crystal & symmetry & case & functional & remark & result \\
\hline
Ag$_{2}$CaO$_{4}$ & I4$_{1}$/a & electrons as charge carriers & HSE06 + SOC & - & maximum PF/τ at 300 K 5.7 ×10¹⁰ W/(m K² s); maximum PF/τ at 600 K 14 ×10¹⁰ W/(m K² s); maximum PF/τ at 900 K 21 ×10¹⁰ W/(m K² s) \\
trigonal Se & P3121 & holes & HSE06 + SOC & - & maximum PF/τ at 300 K 37 ×10¹⁰ W/(m K² s); maximum PF/τ at 600 K 68 ×10¹⁰ W/(m K² s); maximum PF/τ at 900 K 93 ×10¹⁰ W/(m K² s) \\
C14H12CdN8S2 & P-1 & holes & r²SCAN + SOC & The holes are so heavy that they may hop rather than move in bands, which the calculation assumes & maximum PF/τ at 300 K 0.80 ×10¹⁰ W/(m K² s); maximum PF/τ at 600 K 1.1 ×10¹⁰ W/(m K² s); maximum PF/τ at 900 K 3.1 ×10¹⁰ W/(m K² s) \\
Hf$_{2}$N$_{2}$S & P-3m1 & holes in the valence band & r²SCAN + SOC & - & maximum PF/τ at 300 K 2.8 ×10¹⁰ W/(m K² s); maximum PF/τ at 600 K 8.5 ×10¹⁰ W/(m K² s); maximum PF/τ at 900 K 18 ×10¹⁰ W/(m K² s) \\
CuGe$_{2}$P$_{3}$ & Cc & holes in the valence band & HSE06 + SOC & - & maximum PF/τ at 300 K 7.9 ×10¹⁰ W/(m K² s); maximum PF/τ at 600 K 25 ×10¹⁰ W/(m K² s); maximum PF/τ at 900 K 46 ×10¹⁰ W/(m K² s) \\
CoSbP & P2$_{1}$/c & electrons as charge carriers & r²SCAN + SOC & The undoped crystal's own electrons and holes change the coefficient by 10 μV/K or more up to 10¹⁸ per cm³ at 300 K, up to 10²⁰ at 600 K and up to 10²⁰ at 900 K, and the second set's often at heavier doping and lower temperature too. Those values, of which some even have their sign reversed, hang on the gap, and on giving electrons and holes the same relaxation time. r2SCAN usually makes a gap too narrow. HSE06 gives these bands a gap of 0.28 eV & maximum PF/τ at 300 K 25 ×10¹⁰ W/(m K² s); maximum PF/τ at 600 K 65 ×10¹⁰ W/(m K² s); maximum PF/τ at 900 K 93 ×10¹⁰ W/(m K² s) \\
BiIrS & P213 & electrons & r²SCAN + SOC & The undoped crystal's own electrons and holes change the coefficient by 10 μV/K or more up to 10¹⁸ per cm³ at 600 K and up to 10¹⁹ at 900 K, and the second set's often at heavier doping and lower temperature too. Those values hang on the gap, and on giving electrons and holes the same relaxation time. r2SCAN usually makes a gap too narrow. HSE06 gives these bands a gap of 1.20 eV & peak relaxation-time-normalized power factor at 300 K with S at least 100 μV K⁻¹ in absolute value 18 ×10¹⁰ W/(m K² s) \\
InBiO$_{3}$ & Pna2$_{1}$ & holes in the valence band & r²SCAN + SOC & - & maximum PF/τ at 300 K 25 ×10¹⁰ W/(m K² s); maximum PF/τ at 600 K 30 ×10¹⁰ W/(m K² s); maximum PF/τ at 900 K 28 ×10¹⁰ W/(m K² s) \\
Cu2CdSnSeS3 & Cm & holes & r²SCAN + SOC & The undoped crystal's own electrons and holes change the coefficient by 10 μV/K or more up to 10¹⁸ per cm³ at 300 K, up to 10¹⁹ at 600 K and up to 10²⁰ at 900 K, and the second set's often at heavier doping and lower temperature too. Those values, of which some even have their sign reversed, hang on the gap, and on giving electrons and holes the same relaxation time. r2SCAN usually makes a gap too narrow. HSE06 gives these bands a gap of 0.97 eV & maximum PF/τ at 300 K 16 ×10¹⁰ W/(m K² s); maximum PF/τ at 600 K 43 ×10¹⁰ W/(m K² s); maximum PF/τ at 900 K 69 ×10¹⁰ W/(m K² s) \\
SnCaS$_{2}$ & P2$_{1}$/m & holes in the valence band & r²SCAN + SOC & The undoped crystal's own electrons and holes change the coefficient by 10 μV/K or more up to 10¹⁸ per cm³ at 900 K, and the second set's often at heavier doping and lower temperature too. Those values hang on the gap, and on giving electrons and holes the same relaxation time. r2SCAN usually makes a gap too narrow. HSE06 gives these bands a gap of 0.81 eV & peak relaxation-time-normalized power factor at 300 K with S at least 100 μV K⁻¹ in absolute value 4.8 ×10¹⁰ W/(m K² s); peak relaxation-time-normalized power factor at 600 K with S at least 100 μV K⁻¹ in absolute value 8.8 ×10¹⁰ W/(m K² s) \\
CuBiS$_{2}$ & Pnma & electrons as charge carriers & r²SCAN + SOC & The undoped crystal's own electrons and holes change the coefficient by 10 μV/K or more up to 10¹⁸ per cm³ at 600 K and up to 10²⁰ at 900 K, and the second set's often at heavier doping and lower temperature too. Those values hang on the gap, and on giving electrons and holes the same relaxation time. r2SCAN usually makes a gap too narrow & maximum PF/τ at 300 K 22 ×10¹⁰ W/(m K² s); maximum PF/τ at 600 K 48 ×10¹⁰ W/(m K² s); maximum PF/τ at 900 K 65 ×10¹⁰ W/(m K² s) \\
ZrBi$_{2}$SrO$_{6}$ & R3 & electrons as charge carriers & HSE06 + SOC & - & maximum PF/τ at 300 K 11 ×10¹⁰ W/(m K² s); maximum PF/τ at 600 K 19 ×10¹⁰ W/(m K² s); maximum PF/τ at 900 K 22 ×10¹⁰ W/(m K² s) \\
CaSeO3 & P21/c & electrons & r²SCAN + SOC & - & maximum PF/τ at 300 K 8.3 ×10¹⁰ W/(m K² s); maximum PF/τ at 600 K 21 ×10¹⁰ W/(m K² s); maximum PF/τ at 900 K 28 ×10¹⁰ W/(m K² s) \\
Nb$_{2}$Sr$_{2}$O$_{7}$ & Cmcm & holes in the valence band & HSE06 + SOC & - & maximum PF/τ at 300 K 13 ×10¹⁰ W/(m K² s); maximum PF/τ at 600 K 26 ×10¹⁰ W/(m K² s); maximum PF/τ at 900 K 35 ×10¹⁰ W/(m K² s) \\
Ca$_{2}$Sb$_{2}$O$_{7}$ & Fd-3m & electrons as charge carriers & r²SCAN + SOC & The undoped crystal's own electrons and holes change the coefficient by 10 μV/K or more up to 10¹⁸ per cm³ at 600 K and up to 10¹⁹ at 900 K, and the second set's often at heavier doping and lower temperature too. Those values hang on the gap, and on giving electrons and holes the same relaxation time. r2SCAN usually makes a gap too narrow. HSE06 gives these bands a gap of 1.44 eV & maximum PF/τ at 300 K 2.2 ×10¹⁰ W/(m K² s); maximum PF/τ at 600 K 6.1 ×10¹⁰ W/(m K² s); maximum PF/τ at 900 K 11 ×10¹⁰ W/(m K² s) \\
Cu2CdSnTe2S2 & Fmm2 & electrons & r²SCAN + SOC & The undoped crystal's own electrons and holes change the coefficient by 10 μV/K or more up to 10¹⁸ per cm³ at 300 K, up to 10¹⁹ at 600 K and up to 10²⁰ at 900 K, and the second set's often at heavier doping and lower temperature too. Those values hang on the gap, and on giving electrons and holes the same relaxation time. r2SCAN usually makes a gap too narrow. HSE06 gives these bands a gap of 0.53 eV & peak relaxation-time-normalized power factor at 900 K with S at least 100 μV K⁻¹ in absolute value 15 ×10¹⁰ W/(m K² s) \\
ZrPbO$_{3}$ & R-3 & holes in the valence band & r²SCAN + SOC & - & peak relaxation-time-normalized power factor at 300 K with S at least 100 μV K⁻¹ in absolute value 6.2 ×10¹⁰ W/(m K² s) \\
Hf$_{2}$La$_{2}$O$_{7}$ & Cmc2$_{1}$ & holes in the valence band & r²SCAN + SOC & The holes are so heavy that they may hop rather than move in bands, which the calculation assumes & maximum PF/τ at 300 K 8.3 ×10¹⁰ W/(m K² s); maximum PF/τ at 600 K 13 ×10¹⁰ W/(m K² s); maximum PF/τ at 900 K 15 ×10¹⁰ W/(m K² s) \\
DyTlSe$_{2}$ & R-3m & electrons as charge carriers & HSE06 & - & maximum PF/τ at 300 K 30 ×10¹⁰ W/(m K² s); maximum PF/τ at 600 K 75 ×10¹⁰ W/(m K² s); maximum PF/τ at 900 K 120 ×10¹⁰ W/(m K² s) \\
HfCaGe$_{2}$O$_{7}$ & C2 & holes in the valence band & HSE06 + SOC & - & maximum PF/τ at 300 K 11 ×10¹⁰ W/(m K² s); maximum PF/τ at 600 K 17 ×10¹⁰ W/(m K² s); maximum PF/τ at 900 K 18 ×10¹⁰ W/(m K² s) \\
AlInCu$_{2}$Te$_{4}$ & I-42m & electrons as charge carriers & r²SCAN + SOC & The undoped crystal's own electrons and holes change the coefficient by 10 μV/K or more up to 10¹⁸ per cm³ at 600 K and up to 10¹⁹ at 900 K, and the second set's often at heavier doping and lower temperature too. Those values hang on the gap, and on giving electrons and holes the same relaxation time. r2SCAN usually makes a gap too narrow. HSE06 gives these bands a gap of 1.00 eV & peak relaxation-time-normalized power factor at 600 K with S at least 100 μV K⁻¹ in absolute value 14 ×10¹⁰ W/(m K² s) \\
CuPS3 & P42/mnm & electrons & r²SCAN + SOC & The undoped crystal's own electrons and holes change the coefficient by 10 μV/K or more up to 10¹⁸ per cm³ at 900 K, and the second set's often at heavier doping and lower temperature too. Those values hang on the gap, and on giving electrons and holes the same relaxation time. r2SCAN usually makes a gap too narrow & maximum PF/τ at 300 K 8.1 ×10¹⁰ W/(m K² s); maximum PF/τ at 600 K 14 ×10¹⁰ W/(m K² s); maximum PF/τ at 900 K 14 ×10¹⁰ W/(m K² s) \\
CaAs & P-62m & holes in the valence band & HSE06 + SOC & - & peak relaxation-time-normalized power factor at 300 K with S at least 100 μV K⁻¹ in absolute value 2.8 ×10¹⁰ W/(m K² s); peak relaxation-time-normalized power factor at 600 K with S at least 100 μV K⁻¹ in absolute value 11 ×10¹⁰ W/(m K² s) \\
1T-PtSe$_{2}$ & - & electrons as charge carriers & HSE06 + SOC & - & peak relaxation-time-normalized power factor at 300 K with S at least 100 μV K⁻¹ in absolute value 28 ×10¹⁰ W/(m K² s) \\
CdP$_{2}$ & I4$_{1}$22 & electrons as charge carriers & r²SCAN + SOC & The undoped crystal's own electrons and holes change the coefficient by 10 μV/K or more up to 10¹⁸ per cm³ at 900 K, and the second set's often at heavier doping and lower temperature too. Those values hang on the gap, and on giving electrons and holes the same relaxation time. r2SCAN usually makes a gap too narrow. HSE06 gives these bands a gap of 1.36 eV & peak relaxation-time-normalized power factor at 600 K with S at least 100 μV K⁻¹ in absolute value 14 ×10¹⁰ W/(m K² s); peak relaxation-time-normalized power factor at 900 K with S at least 100 μV K⁻¹ in absolute value 31 ×10¹⁰ W/(m K² s) \\
SnMg$_{2}$SiAs$_{4}$ & I-4 & holes in the valence band & r²SCAN + SOC & - & peak relaxation-time-normalized power factor at 300 K with S at least 100 μV K⁻¹ in absolute value 12 ×10¹⁰ W/(m K² s) \\
AlAuS$_{2}$ & R-3m & holes in the valence band & r²SCAN + SOC & - & maximum PF/τ at 300 K 29 ×10¹⁰ W/(m K² s); maximum PF/τ at 600 K 93 ×10¹⁰ W/(m K² s); maximum PF/τ at 900 K 140 ×10¹⁰ W/(m K² s) \\
CaTiS3 & Pnma & holes & r²SCAN + SOC & The undoped crystal's own electrons and holes change the coefficient by 10 μV/K or more up to 10¹⁸ per cm³ at 600 K and up to 10¹⁹ at 900 K, and the second set's often at heavier doping and lower temperature too. Those values, of which some even have their sign reversed, hang on the gap, and on giving electrons and holes the same relaxation time. r2SCAN usually makes a gap too narrow. HSE06 gives these bands a gap of 1.00 eV & maximum PF/τ at 300 K 6.9 ×10¹⁰ W/(m K² s); maximum PF/τ at 600 K 23 ×10¹⁰ W/(m K² s); maximum PF/τ at 900 K 39 ×10¹⁰ W/(m K² s) \\
AuSiP & R3m & holes & HSE06 + SOC & - & maximum PF/τ at 300 K 110 ×10¹⁰ W/(m K² s); maximum PF/τ at 600 K 200 ×10¹⁰ W/(m K² s); maximum PF/τ at 900 K 260 ×10¹⁰ W/(m K² s) \\
CrBa$_{3}$O$_{6}$ & Cmc2$_{1}$ & electrons as charge carriers & HSE06 + SOC & The electrons are so heavy that they may hop rather than move in bands, which the calculation assumes & maximum PF/τ at 300 K 5.0 ×10¹⁰ W/(m K² s); maximum PF/τ at 600 K 3.9 ×10¹⁰ W/(m K² s); maximum PF/τ at 900 K 2.9 ×10¹⁰ W/(m K² s) \\
BaSnS3 & Pnma & electrons & r²SCAN + SOC & The undoped crystal's own electrons and holes change the coefficient by 10 μV/K or more up to 10¹⁸ per cm³ at 900 K, and the second set's often at heavier doping and lower temperature too. Those values hang on the gap, and on giving electrons and holes the same relaxation time. r2SCAN usually makes a gap too narrow & maximum PF/τ at 300 K 9.9 ×10¹⁰ W/(m K² s); maximum PF/τ at 600 K 19 ×10¹⁰ W/(m K² s); maximum PF/τ at 900 K 27 ×10¹⁰ W/(m K² s) \\
TiCu$_{4}$Te$_{4}$ & I-42m & electrons as charge carriers & HSE06 + SOC & - & maximum PF/τ at 300 K 11 ×10¹⁰ W/(m K² s); maximum PF/τ at 600 K 23 ×10¹⁰ W/(m K² s); maximum PF/τ at 900 K 36 ×10¹⁰ W/(m K² s) \\